Within r²SCANh, Mg2HgAs2 [Ibca] is found to have a cell volume of 1948 Å³ and a number of atoms in the cell of 80.
Within r2SCAN, HfTaVB6 [P6_3/mmc] is found to have a cell volume (18 atoms) of 162.2 Å³.
Within rev-vdW-DF2, LiCuGa2Se4 [I-4] is found to have a cell volume (Z = 2) of 370.1 Å³.
Within r2SCAN, MnPd8 [I4/mmm] is found to have a cell volume of 268.3 Å³ and a number of formula units Z of 2.
LiGeSi7 [P-43m] was studied in HSE06, where its cell volume equals 168.6 Å³ and its number of atoms in the cell equals 9.
CaGe [Cmcm] was studied in PBEsol, where its cell volume (8 atoms) equals 192.1 Å³.
Y3Au3Bi2Sb2 [I2_13] was studied in r2SCAN, where its cell volume (40 atoms) equals 1003 Å³ and its volume per atom equals 25.08 Å³.
IrWO5 [Pm] was studied in PET-OMat-S (machine-learned potential), where its cell volume equals 95.34 Å³, its number of atoms in the cell equals 7 and its volume per atom equals 13.62 Å³.
Ni4Pd2O9 [P-3c1] was studied in r²SCAN+U, where its cell volume equals 296.4 Å³ and its number of formula units Z equals 2.
Na5Br2Cl3 [R-3m] was studied in r2SCAN, where its cell volume (hexagonal axes) equals 710.7 Å³ and its number of formula units Z equals 3.
Within PBEsol, ScAl3N4 [P-43m] is found to have a cell volume of 90.92 Å³, a number of formula units Z of 1 and a volume per atom of 11.37 Å³.
MnCr5 [Cmmm] was studied in mBEEF, where its cell volume (12 atoms) equals 130.0 Å³.
GdAlO3 [R-3c] was studied in PET-OMat-S (machine-learned potential), where its cell volume (hexagonal axes, Z = 6) equals 317.2 Å³.
Within PBE, CoAu3 [Pm-3m] (remark: not the ground state) is found to have a cell volume of 66.66 Å³ and a number of formula units Z of 1.
Sr2ZnP2 [Ibam] was studied in HSE06, where its cell volume (20 atoms) equals 502.6 Å³ and its volume per atom equals 25.13 Å³.
Within PET-OMat-S (machine-learned potential), TiCoNi2Al2 [Amm2] is found to have a cell volume (12 atoms) of 151.6 Å³.
GaRuO4 [I41md] was studied in r2SCAN, where its cell volume (24 atoms) equals 247.4 Å³.
Within PBEsol, Nb2RuMo2 [I4/mmm] is found to have a cell volume (10 atoms) of 158.2 Å³.
Within r²SCAN+rVV10, C10H13BrO2 [P2_1] is found to have a cell volume of 467.5 Å³, a number of formula units Z of 2 and a volume per atom of 8.990 Å³.
Co2Ir [I4/mmm] was studied in PBEsol, where its cell volume equals 70.52 Å³ and its number of atoms in the cell equals 6.
Within SevenNet-0 (machine-learned potential), LaLuAl2O6 [P4/mmm] is found to have a cell volume of 104.9 Å³, a number of formula units Z of 1 and a volume per atom of 10.49 Å³.
Within r2SCAN, Ni2Ga2Ge [P-3m1] is found to have a cell volume (5 atoms) of 68.45 Å³.
TiTa2C3 [Immm] was studied in r2SCAN, where its cell volume equals 129.7 Å³ and its number of formula units Z equals 2.
Within B3LYP, ZnIn2Se4 [P-42m] is found to have a cell volume of 204.6 Å³, a number of atoms in the cell of 7 and a volume per atom of 29.22 Å³.